Calculated properties

r2SCAN meta-GGA run on Hg1 S4 Zn3 in #31 finished: vibrational entropy (50 K) = 38.4 J/(mol K), vibrational entropy (100 K) = 95.2 J/(mol K), vibrational entropy (200 K) = 192.0 J/(mol K), vibrational entropy (298 K) = 261.6 J/(mol K), vibrational entropy (600 K) = 394.4 J/(mol K), vibrational entropy (1000 K) = 495.2 J/(mol K)
r2SCAN meta-GGA run on Rh1 Zn1 Zr4 in #123 finished: energy above hull = 0.0 meV/atom, cohesive energy = 5.36 eV/atom, states at Fermi level = 0.67 per eV per atom, unenhanced Sommerfeld coefficient = 9.42 mJ/(mol K²), density = 7.45 g/cm³
PET-MAD, harmonic, at constant volume, on a structure that the potential relaxed and DFT didn't run on As2 Nb3 Rh2 in #11 finished: harmonic heat capacity at 298 K by a learned potential = 163.8 J/(mol K)
PBEsol+DMFT run on S5 Se3 Sn2 V2 in #6 finished: electronic heat capacity coefficient γ = 36.26 mJ/(mol K²)
r2SCAN+rVV10 run on Ga2 Sr1 Te4 in #66 finished: isochoric heat capacity (50 K) = 85.4 J/(mol K), isochoric heat capacity (100 K) = 135.8 J/(mol K), isochoric heat capacity (200 K) = 162.4 J/(mol K), isochoric heat capacity (298 K) = 168.7 J/(mol K), isochoric heat capacity (600 K) = 172.9 J/(mol K), isochoric heat capacity (1000 K) = 174.3 J/(mol K)
r2SCAN meta-GGA run on Ag3 F8 K2 in #123 finished: energy above hull = 25 meV/atom, cohesive energy = 3.19 eV/atom, states at Fermi level = 0.25 per eV per atom, unenhanced Sommerfeld coefficient = 7.7 mJ/(mol K²), density = 4.42 g/cm³
r2SCAN meta-GGA run on CuAlTeS in I212121 finished: isochoric heat capacity (50 K) = 30.0 J/(mol K), isochoric heat capacity (100 K) = 57.2 J/(mol K), isochoric heat capacity (200 K) = 82.4 J/(mol K), isochoric heat capacity (298 K) = 90.8 J/(mol K), isochoric heat capacity (600 K) = 97.2 J/(mol K), isochoric heat capacity (1000 K) = 98.8 J/(mol K)
r2SCAN meta-GGA run on Al1 Ge1 Ni1 in #129 finished: energy above hull = 113 meV/atom, cohesive energy = 4.38 eV/atom, states at Fermi level = 0.33 per eV per atom, unenhanced Sommerfeld coefficient = 2.31 mJ/(mol K²), density = 6.14 g/cm³